First-principles data

Crystal  Symmetry  System  Method  Remark  Result  experimental value
SiC0.562 glass (mass density 2.618 g cm⁻³)  -  -  r2SCAN+rVV10  a learned potential made the glass; this method failed its lab check; its conductivities tend to be low  Allen–Feldman κ at 100 K 0.446 W/m-K; Allen–Feldman κ at 150 K 0.661 W/m-K; Allen–Feldman κ at 200 K 0.799 W/m-K; Allen–Feldman κ at 250 K 0.888 W/m-K; Allen–Feldman κ at 400 K 1.02 W/m-K; Allen–Feldman κ at 500 K 1.05 W/m-K  -
half-Heusler PdYbSb  -  -  r2SCAN  -  average atomic basin volume of ytterbium from Bader analysis 16.2 Å³; average atomic basin volume of palladium from Bader analysis 22.7 Å³; average atomic basin volume of antimony from Bader analysis 32.0 Å³  -
ZrSnS3  Pnma  -  r2SCAN+rVV10  -  mh* (∥ a) 0.60 m_0; effective mass of holes in the b direction 0.81 m_0; hole effective mass along the c axis 1.4 m_0  -
SnGe6Se2S3Te2  Imm2  -  r2SCAN  -  crystallographic density Dx 5.134 g/cc; average nearest-neighbour interatomic distance 2.621 Å; lattice constant a 3.909 Å; cell parameter along the b axis 5.751 Å; c 30.61 Å; average distance from Se to its 6 nearest neighbors 2.924 Å  -
ferroelectric sodium nitrite  -  -  SCAN  -  formation energy -0.94 eV/atom  formation enthalpy -358.65 kJ/mol (298 K)
Cr-Fe-Ga compound CrFe5Ga2  #139  -  r2SCAN  doubtful: it relaxed to a cell whose proportions differ from the given one's by over 8%  net magnetic moment μ 1.48 μ_B/atom  -
lanthanum gold selenide LaAuSe2  #57  -  r2SCAN+rVV10 shifted to the HSE06 gap  -  calculated absorption onset energy minus bandgap 0.16 eV; direct absorption edge (α = 10 μm⁻¹) 2.54 eV; direct contribution to the absorption coefficient at 589 nm 3.1 per μm; maximum theoretical PV efficiency for a 0.5-micrometer-thick absorber (direct absorption only) 20.6 %  -
CuWO4  P-1  -  r2SCAN  -  formation energy -1.75 eV/atom  -
LaSeS  #129  -  r2SCAN  -  stiffness coefficient c11 132 GPa; stiffness coefficient c12 59.3 GPa; stiffness coefficient c13 43.1 GPa; stiffness coefficient c33 147 GPa; stiffness coefficient c44 38.3 GPa; stiffness coefficient c66 26.2 GPa  -
LaYZnGa  F-43m  -  r2SCAN  -  calculated Eg 0.00 eV  -
In2O3 glass  -  Ga-for-In substitution, site-averaged  HSE06  this method missed its lab check; a learned potential made the glass; only 3 of 6 sites gave a value  vertical CTL (+1 → 0) vs. VBM 1.99 eV; E_CBM − ε_vert(+1→0) 0.18 eV  -
indium bismuth oxide InBiO2  -  (10-10)-cut slab, ≈9-Å-thick layer with the outermost Bi substituted by As, indices in the ordered crystal's lattice basis  HSE06  -  vacuum work function 4.46 eV  -
Be2CdS2Se  #44  -  PBEsol  -  lowest Γ-point phonon frequency excluding acoustic modes (imaginary reported as negative) 82.41 cm-1; orientationally averaged electronic relative permittivity εr,∞ 6.239; direction-averaged n(0) 2.498  -
Ti-Mo-Ru compound Ti6MoRu  #139  -  r2SCAN  -  occupation n_3d per Ti atom 2.9; centroid of the occupied Ti 3d PDOS (EF = 0) -1.30 eV; occupation n_4d per Mo atom 5.6; centroid of the occupied Mo 4d PDOS (EF = 0) -1.74 eV; occupation n_4d per Ru atom 7.4; centroid of the occupied Ru 4d PDOS (EF = 0) -2.66 eV  -
Cu2SrGeP  #107  -  r2SCAN  -  formation energy -0.54 eV/atom  -
Nb-Co compound Nb3Co  #225  -  r2SCAN  -  lowest Γ-point phonon frequency excluding acoustic modes (imaginary reported as negative) 180.7 cm-1  -
CaZr4Rh5  P4/mmm  -  r2SCAN  -  interband ε2 at 3 eV 12; interband ε2 at 5 eV 11  -
TaWSe4  P3m1  -  r2SCAN+D4  -  calculated Eg 0.00 eV  -
La2CoSi3  P6/mmm  -  r2SCAN  -  shear modulus of elasticity 67.4 GPa; modulus of elasticity 160 GPa; lateral contraction ratio ν 0.19; crystallographic density Dx 5.53 g/cc; bulk modulus under hydrostatic loading 84.1 GPa; Ranganathan–Ostoja-Starzewski anisotropy index 0.12  -
C2/c LuNbO4(110) on Pnnm CaBr2(110)  -  -  r2SCAN+rVV10 with HSE06 band edges  -  ΔEv (LuNbO4 relative to CaBr2) -0.338 eV; ΔEc (LuNbO4 relative to CaBr2) -1.02 eV  -
francium sodium fluoride Fr3Na2F5  #139  -  r2SCAN  -  in-plane (ab) electron effective mass 0.38 m_0; electron effective mass along c 0.41 m_0  -
Ti-Nb-W-Al compound TiNbWAl  #99  under an applied pressure of 7.5 GPa  HSE06  -  calculated Eg 0.00 eV  -
SrBiO2Br  P21/m  (010) surface, 4.2 Å film  HSE06  -  calculated Eg 4.20 eV  -
Pt-Ag compound PtAg  #59  -  r2SCAN  -  L* 82; redness (a*) 1; b* coordinate in CIELAB colour space 8; C* 8  -